According to PET-OMat-S (machine-learned potential), TiCoY2O6 (No. 225) has a volume of the unit cell (Z = 4) of 458.4 Å³ and a volume per atom of 11.46 Å³. At the DFT-r2SCAN level, Tc2O5 (No. 15) shows a volume of the unit cell (Z = 4) of 308.0 Å³. According to DFT-r2SCAN, La3YO6 (R-3) has a volume of the unit cell (hexagonal axes, Z = 6) of 1049 Å³. According to DFT-PBE, FeAlNi2 (No. 123) has a volume of the unit cell (Z = 1) of 47.13 Å³ and a volume per atom of 11.78 Å³. At the DFT (LDA) level, BiMo3 (No. 223) shows a volume of the unit cell of 133.7 Å³ and a number of formula units Z of 2. At the DFT-HSE06 level, InBa2PO6 (No. 225) shows a volume of the unit cell (Z = 4) of 489.3 Å³. At the r²SCAN+rVV10 level, Mn2MgCs2Te4 (No. 134) shows a volume of the unit cell (Z = 2) of 635.8 Å³. At the PET-OMat-S (machine-learned potential) level, Ni2Y4SiGe3 (No. 8) shows a volume of the unit cell of 394.6 Å³, a number of formula units Z of 2 and a volume per atom of 19.73 Å³.